| compound | symmetry | method | remark | result |
|---|---|---|---|---|
| PtRbF₆ | R3̄m | SevenNet-l3i5 (machine-learned potential) | doubtful: the cell's symmetry or starting geometry may have kept it from a lower structure | unit cell volume (hexagonal axes) 409.0 Å³; number of formula units Z 3; volume per atom 17.04 Å³ |
| VHfSe₂Te₂ | P6̄m2 | rVV10 | - | unit-cell volume 155.1 Å³; number of atoms in the cell 6 |
| trippkeite copper(II) metaarsenite | - | DFT-PBEsol | - | cell volume 415.7 Å³; number of atoms in the cell 28 |
| Ir₄Ba₃ | Immm | DFT (r2SCAN) | - | unit-cell volume (14 atoms) 400.4 Å³ |
| IrRh₄ | R3̄m | PET-OMat-S (machine-learned potential) | - | unit cell volume (hexagonal axes, Z = 3) 212.0 Å³; volume per atom 14.13 Å³ |
| Cu₄Ag₃F₁₂ | I4/mmm | DFT (r2SCAN) | - | cell volume 468.2 Å³; number of atoms in the cell 38; volume per atom 12.32 Å³ |
| Al₂Ga₃InAs₆ | C2 | PET-OMat-S (machine-learned potential) | - | conventional cell volume 590.3 Å³; number of formula units Z 2; volume per atom 24.60 Å³ |
| Mo₃Zn₂O₈ | P6₃mc | revPBE+D3 | - | conventional cell volume (26 atoms) 287.3 Å³; volume per atom 11.05 Å³ |